Crystal  Symmetry  Method  Lowest zone-center optical phonon frequency (negative if imaginary) [cm^-1]  Mean electronic dielectric constant ε∞  Directionally averaged long-wavelength refractive index
ZnInGaSe4  I-4  r²SCAN  70.94  6.810  2.610